[HSE06] a-AlN (atomic ratio Al:N = 50:50), Cl interstitial defect, mean over sites (remark: this method missed its lab check in oxides; a learned potential made the glass; only 1 of 6 sites gave a value): vertical transition level (-1 → 0) relative to the valence band maximum = 0.61 eV, vertical transition level (-1 → 0), depth below the conduction band minimum = 2.78 eV
[r2SCAN] La2Ga3Ge4 (Cmce): ε_2 at 3 eV excluding the intraband (Drude) term = 20, ε_2 at 5 eV excluding the intraband (Drude) term = 7.5